Computed values

When Zr2VPtN in P4/mmm is calculated with r2SCAN, the volume dependence of the magnetic moment, ∂ln m/∂ln V is 1.03 and the bulk modulus (K) is 192 GPa.
We ran r2SCAN on Ti5P3 in P63/mcm and found that its volume dependence of the magnetic moment, ∂ln m/∂ln V is 5.58 and its bulk modulus (K) is 156 GPa.
When Y6CN2 in C2/m, No. 12 is calculated with r2SCAN+rVV10, the volume dependence of the magnetic moment, ∂ln m/∂ln V is 0.60 and the bulk modulus (K) is 76.6 GPa.
When GaFe3 in Pm-3n, No. 223 is calculated with r2SCAN, the volume dependence of the magnetic moment, ∂ln m/∂ln V is 0.59 and the bulk modulus (K) is 155 GPa.
We ran r2SCAN on Sc5Zr4Zn in P4/mmm and found that its volume dependence of the magnetic moment, ∂ln m/∂ln V is 4.83 and its bulk modulus (K) is 72.0 GPa.
When CoMnW in Imma, No. 74 is calculated with r2SCAN, the volume dependence of the magnetic moment, ∂ln m/∂ln V is 1.65 and the bulk modulus (K) is 244 GPa.
We ran r2SCAN on Sn4Pd3MnLa2 in P-4m2, No. 115 and found that its volume dependence of the magnetic moment, ∂ln m/∂ln V is 0.29 and its bulk modulus (K) is 90.7 GPa.
When Al8Fe9Hf2 in R-3m, No. 166 is calculated with r2SCAN, the volume dependence of the magnetic moment, ∂ln m/∂ln V is 1.41 and the bulk modulus (K) is 124 GPa.
When Ru3NiZr4 in Pmmm, No. 47 is calculated with r2SCAN, the volume dependence of the magnetic moment, ∂ln m/∂ln V is 1.68 and the bulk modulus (K) is 176 GPa.
When Fe2Ni3Ir5 in C2/m is calculated with r2SCAN, the volume dependence of the magnetic moment, ∂ln m/∂ln V is 1.16 and the bulk modulus (K) is 271 GPa.
We ran r2SCAN on CrCoNiRh in Pmmm and found that its volume dependence of the magnetic moment, ∂ln m/∂ln V is 1.24 and its bulk modulus (K) is 182 GPa.
We ran r2SCAN on Cu2Ni4Fe in C2/m, No. 12 and found that its volume dependence of the magnetic moment, ∂ln m/∂ln V is 0.68 and its bulk modulus (K) is 195 GPa.